DFT results

| Compound | Space group | System | Method | Result |
|---|---|---|---|---|
| cubic BaZrO3 | Pm-3m | O 1s core level, reference: IrO2, in space group 136 | r2SCAN meta-GGA | binding energy relative to the valence band maximum 527.58 eV; core-level shift (CLS) -2.42 eV; initial-state term of the binding energy shift ΔEB -3.86 eV; screening contribution to the core-level shift 1.44 eV |
| B3 AlAs | - | Al(2p3/2) photoemission peak | HSE06 hybrid DFT | binding energy relative to the valence band maximum 72.63 eV |
| RbSmMgS3 | P21/m | S 2p3/2 core level | HSE06 hybrid DFT | binding energy relative to the valence band maximum 159.46 eV |
| tetragonal BaTiO3 | - | Ti(2p3/2) photoemission peak | HSE06 hybrid DFT | binding energy relative to the valence band maximum 455.55 eV |
| Sr2ScAlS5 | No. 36 | Sr(3d5/2) photoemission peak | HSE06 hybrid DFT | binding energy relative to the valence band maximum 130.90 eV |
| ordered Ga0.75Al0.25N | No. 8 | Ga(2p3/2) photoemission peak | HSE06 hybrid DFT | binding energy relative to the valence band maximum 1112.26 eV |
| Te2Se | R3m | Te 3d5/2 core level | HSE06 hybrid DFT | binding energy relative to the valence band maximum 569.91 eV |
| Nb2P4O15 | No. 4 | P(2p3/2) photoemission peak | HSE06 hybrid DFT | binding energy relative to the valence band maximum 130.55 eV |
| rhombohedral LaGaO3 | R-3c | O 1s core level, reference: IrO2, in space group 136 | r2SCAN meta-GGA | binding energy relative to the valence band maximum 527.82 eV; core-level shift (CLS) -2.18 eV; initial-state term of the binding energy shift ΔEB -3.65 eV; screening contribution to the core-level shift 1.47 eV |
| SrAgP | No. 194 | P(2p3/2) photoemission peak | HSE06 hybrid DFT | binding energy relative to the valence band maximum 128.42 eV |
| AgPS3 | C2/m | S 2p3/2 core level | HSE06 hybrid DFT | binding energy relative to the valence band maximum 161.11 eV |
| ordered ZnSn0.5Si0.5As2 | No. 82 | As(3d5/2) photoemission peak | HSE06 hybrid DFT | binding energy relative to the valence band maximum 40.07 eV |
| SrBi2Ta2O9 | No. 139 | Bi(4f) photoemission peak, reference: bismuth, in space group 166 | r2SCAN meta-GGA | binding energy relative to the valence band maximum 157.73 eV; core-level shift (CLS) 0.73 eV; initial-state term of the binding energy shift ΔEB -0.49 eV; screening contribution to the core-level shift 1.22 eV |
| ordered Ba0.75Sr0.25TiO3 | No. 107 | Ti(2p) photoemission peak, reference: titanium, in space group 194 | r2SCAN meta-GGA | binding energy relative to the valence band maximum 455.51 eV; core-level shift (CLS) 1.71 eV; initial-state term of the binding energy shift ΔEB -0.03 eV; screening contribution to the core-level shift 1.74 eV |
| ordered Sc0.25Ga0.75N | No. 8 | Sc(2p) photoemission peak, reference: scandium, in space group 194 | r2SCAN meta-GGA | binding energy relative to the valence band maximum 397.51 eV; core-level shift (CLS) -0.79 eV; initial-state term of the binding energy shift ΔEB -2.89 eV; screening contribution to the core-level shift 2.09 eV |
| BaCu3O4 | No. 65 | Ba(3d5/2) photoemission peak | HSE06 hybrid DFT | binding energy relative to the valence band maximum 774.31 eV |
| ordered Ga1.5Al0.5O3 | No. 2 | O(1s) photoemission peak, reference: IrO2, in space group 136 | r2SCAN meta-GGA | binding energy relative to the valence band maximum 528.82 eV; core-level shift (CLS) -1.18 eV; initial-state term of the binding energy shift ΔEB -3.29 eV; screening contribution to the core-level shift 2.11 eV |
| Bi2GeS4 | No. 166 | Ge(3d) photoemission peak, reference: germanium, in space group 227 | r2SCAN meta-GGA | binding energy relative to the valence band maximum 29.81 eV; core-level shift (CLS) 0.45 eV; initial-state term of the binding energy shift ΔEB 0.09 eV; screening contribution to the core-level shift 0.36 eV |
| ordered Ba0.25Sr0.75TiO3 | No. 107 | Sr(3d) photoemission peak, reference: strontium, in space group 225 | r2SCAN meta-GGA | binding energy relative to the valence band maximum 131.49 eV; core-level shift (CLS) -2.71 eV; initial-state term of the binding energy shift ΔEB -4.25 eV; screening contribution to the core-level shift 1.54 eV |
| ordered ZnSe0.5S0.5 | No. 160 | S(2p) photoemission peak, reference: 2H-TaS2, in space group 194 | r2SCAN meta-GGA | binding energy relative to the valence band maximum 161.36 eV; core-level shift (CLS) 0.55 eV; initial-state term of the binding energy shift ΔEB -0.14 eV; screening contribution to the core-level shift 0.68 eV |
| CaSnO3 | No. 62 | Sn(3d5/2) photoemission peak | HSE06 hybrid DFT | binding energy relative to the valence band maximum 480.56 eV |
| La2O2Te | No. 139 | La(3d5/2) photoemission peak | HSE06 hybrid DFT | binding energy relative to the valence band maximum 828.10 eV |
| orthorhombic LaInO3 | No. 62 | O(1s) photoemission peak, reference: IrO2, in space group 136 | r2SCAN meta-GGA | binding energy relative to the valence band maximum 527.62 eV; core-level shift (CLS) -2.38 eV; initial-state term of the binding energy shift ΔEB -3.68 eV; screening contribution to the core-level shift 1.30 eV |
| ZnV3O7 | No. 2 | Zn(2p3/2) photoemission peak | HSE06 hybrid DFT | binding energy relative to the valence band maximum 1017.06 eV |